First-principles data

AlCr3Li4O8 (P-1)
functional: r2SCAN+U
distance to the convex hull: 2 meV atom⁻¹
D_calc: 4.11 g/cm^3

P-3m1 Ta2C(10-10) on Cm B4C(010)
functional: r2SCAN+rVV10
minimum atom–atom distance between film and substrate: 2.15 Å
dipole-induced potential shift at the interface: -0.471 eV

LiBiH6 (P312)
functional: DFT (PBEsol)
DOS within ~0.2 eV of E_F: 0.144 states/eV per atom
second-order elastic constant C11: 32.23 GPa
second-order elastic constant C12: 14.72 GPa
second-order elastic constant C13: 12.54 GPa
second-order elastic constant C33: 31.07 GPa
second-order elastic constant C44: 1.37 GPa

ZnGa2O4 (111) (Fd-3m)/InF3 (01-12) (R-3c) interface
functional: r2SCAN+rVV10 with HSE06 band edges
valence band lineup (ZnGa2O4 measured from InF3): 4.01 eV
conduction band lineup (ZnGa2O4 measured from InF3): 1.99 eV